DFT results

We ran r2SCAN+rVV10 on trigonal FeIn2S4 (P-3m1) (remark: the magnetic order is undecided) and found that its magnetic moment is 0.00 μB/formula unit. When tetragonal KLi2P2 (I4/mmm) is calculated with DFT (r2SCAN), the total magnetic moment per formula unit is 0.00 μB. When cubic AuHfSc (F-43m) is calculated with DFT (PBE), the net moment m per formula unit is 0.00 Bohr magnetons. When rhombohedral Rb3Re4Se10Tl (R3) is calculated with r2SCAN+rVV10, the total spin moment is 0.00 μB/formula unit. We ran r2SCAN+rVV10 on orthorhombic AgCsTe2Zn (Cmme) and found that its total spin moment is 0.00 μB/formula unit. We ran r2SCAN+rVV10 on monoclinic GeHfLiNaO5 (P21) and found that its magnetic moment is 0.00 μB/formula unit. We ran DFT (r2SCAN) on L21 AlNi2Sc and found that its total magnetic moment is 0.00 μB per formula unit. When fergusonite NbO4Y (C2/c) is calculated with r2SCAN+rVV10, the net moment per formula unit is 0.00 μB. We ran hybrid DFT (HSE06) on rhombohedral C2HfTa (R-3m) and found that its magnetic moment is 0.00 μB/formula unit. We ran r2SCAN+rVV10 on monoclinic As2GeSc4Te4 (P2/m) and found that its magnetic moment is 0.00 μB/formula unit. We ran hybrid DFT (HSE06) on LiV3O8 (P21/m) and found that its magnetic moment is 0.00 μB per formula unit. We ran DFT (r2SCAN) on cubic B6Fe20Mn3 (Fm-3m) and found that its net moment m per formula unit is 42.85 Bohr magnetons. When TlPbBi (P63mc) is calculated with r2SCAN+rVV10, the total magnetic moment is 0.00 μB/formula unit. When cubic ErHo6S8 (Fm-3m) is calculated with DFT (r2SCAN) (remark: 4f moments left out), the magnetic moment is 0.00 μB per formula unit. When triclinic AgGaSe4Si (P1) is calculated with DFT (r2SCAN), the net moment per formula unit is 0.00 μB. When Sr5Cr5O14 (R-3m) is calculated with r2SCAN+U, the total spin moment is 0.00 μB per formula unit. We ran DFT (r2SCAN) on rhombohedral Cs2Nb3O12Re (R3m) and found that its net moment is 0.00 μB/formula unit. We ran DFT (PBEsol) on L21 Co2FeGe and found that its total spin moment is 5.38 μB/formula unit. We ran DFT (r2SCAN) on monoclinic Ge3MoSr3V2 (P21/m) and found that its total magnetic moment is 0.00 μB per formula unit. We ran DFT (r2SCAN) on orthorhombic Cs3Sb3Y2 (Pmmn) and found that its total magnetic moment is 0.00 μB per formula unit. We ran DFT (r2SCAN) on hexagonal IrPt2Re (P63/mmc) and found that its magnetic moment is 0.00 μB/formula unit. We ran r2SCAN+rVV10 on Ba4NTe2F (P4mm) and found that its net magnetic moment is 0.00 μB per formula unit. When monoclinic ScSi3Y3 (P21/c) is calculated with DFT (r2SCAN) (remark: the magnetic order is undecided), the total spin moment is 0.4 μB/formula unit. We ran DFT (r2SCAN) on hexagonal CuKSe (P63/mmc) and found that its total spin moment per formula unit is 0.00 μB.